half-Heusler ErNiSb (F-43m); N12 (remark: other calculations of this phase find no net moment); magnetic moment per formula unit 2.72 μB
Au2Mo (#191); TPSS (remark: other calculations of this phase find no net moment); magnetic moment per formula unit 0.62 μB
AlCs4LiO4 (#82); PBE; magnetic moment per formula unit 0.00 μB
Cd3CuGdHg7Se8Te4 (#1); r2SCAN+rVV10 (remark: the magnetic order is undecided); magnetic moment per formula unit 7.00 μB